First-principles data

formula; symmetry; functional; result
Na2Rh2F13; P1; r²SCAN; "conventional cell volume 250.2 Å³; number of atoms in the cell 17; volume per atom 14.72 Å³"
trigonal Lu₄O₅S; P-3m1; rev-vdW-DF2; cell volume (Z = 1) 140.6 Å³
cubic BiSr₃Br₃; Pm-3m; r2SCAN+rVV10; "unit-cell volume 266.2 Å³; number of formula units Z 1; volume per atom 38.03 Å³"
orthorhombic Ga₅Ni₂Co₄Pa₃; Immm; r²SCAN; "unit cell volume 425.6 Å³; number of atoms in the cell 28"